| Formula | Space group | Theory | Shear modulus [GPa] | Young's modulus [GPa] | Poisson ratio | Density [g/cm³] | Hydrostatic bulk modulus [GPa] | Universal anisotropy index |
|---|---|---|---|---|---|---|---|---|
| Y2ScSe4 | Imma | r2SCAN+rVV10 | 42.1 | 103 | 0.22 | 5.12 | 61.7 | 0.45 |
| Zr6RhBi | Pm-3 | r2SCAN | 29.5 | 81.2 | 0.38 | 8.32 | 112 | 2.1 |